First-principles data

Compound	Space group	Case	Method	Result
scandium gold antimonide Sc5Au2Sb	I4/mcm, No. 140	-	DFT (r2SCAN)	states at Fermi level with spin-orbit coupling 0.90 per eV per atom
barium vanadium oxide BaV3O8	P2_1/m, No. 11	-	r2SCAN+U	formation energy -2.67 eV/atom
PbCdO4H2	P2_1/c, No. 14	-	r2SCAN+rVV10	formation energy -1.16 eV/atom
scandium iron aluminum carbide Sc2FeAlC	P4/mmm, No. 123	under 9 GPa	hybrid DFT (HSE06)	volume 14.0 Å³/atom
intermetallic SrAu10Bi	Pmmm, No. 47	-	DFT (r2SCAN)	reflectance (450 nm) 46 %; reflectance (550 nm) 57 %; reflectance (633 nm) 64 %; reflectance (650 nm) 65 %
Al0.75Ga0.25As0.0625Sb0.9375/InAs on AlSb(001)	-	-	HSE06 + spin-orbit coupling	electron barrier from the first layer into the second -1.39 eV; hole barrier from the first layer into the second 0.221 eV; theoretical first layer's gap 1.34 eV; theoretical second layer's gap 0.175 eV
Fe6GaGe	P4/mmm	-	DFT (r2SCAN)	absorption of a small sphere in water (400 to 700 nm) 16 μm²/μm³; absorption of a small sphere in water (700 to 1350 nm) 6.9 μm²/μm³
Ti4C3N	Pm-3m, No. 221	-	DFT (r2SCAN)	phonon energy below which half of the resistivity at 77 K lies 23 meV